Simulation summary

- NaCl-type yttrium monosulfide: HSE06+D3 unit cell volume (8 atoms) 159.7 Å³, volume per atom 19.96 Å³
- As$_{2}$TeO$_{8}$ [Cc]: r2SCAN+rVV10 unit cell volume (Z = 4) 521.8 Å³
- intermetallic Ti$_{3}$Co$_{2}$Ga$_{3}$ [P$\bar{6}$2m]: LDA unit cell volume (Z = 1) 108.6 Å³
- InGaO3 [R3c]: PBEsol unit cell volume (hexagonal axes, 30 atoms) 330.0 Å³
- Cs$_{4}$PrDy$_{2}$BiS$_{8}$ [C2/m]: r2SCAN unit cell volume (32 atoms) 966.4 Å³, volume per atom 30.20 Å³
- hcp copper [P6$_{3}$/mmc]: HSE03 unit cell volume 24.04 Å³, number of atoms in the cell 2
- ordered Hf$_{0.5}$Ti$_{0.5}$N [R$\bar{3}$m]: r2SCAN unit cell volume (hexagonal axes) 127.3 Å³, number of atoms in the cell 12
- intermetallic Pb$_{2}$Cd [I4/mmm]: MACE-MPA-0 (machine-learned potential) unit cell volume 174.3 Å³, number of formula units Z 2
- strontium calcium rhodium oxide (Sr$_{3}$CaRhO$_{6}$) [R$\bar{3}$c]: r2SCAN unit cell volume (hexagonal axes, Z = 6) 934.6 Å³
- titanium vanadium silicide (TiVSi$_{4}$) [Amm2]: SevenNet-0 (machine-learned potential) unit cell volume 162.7 Å³, number of formula units Z 2
- Bi2InSbTe6 [Cm]: r2SCAN+D3(BJ) unit cell volume (Z = 2) 673.5 Å³
- tin zinc mercury telluride (SnZnHgTe$_{3}$) [Imm2]: r2SCAN unit cell volume 432.7 Å³, number of atoms in the cell 12, volume per atom 36.06 Å³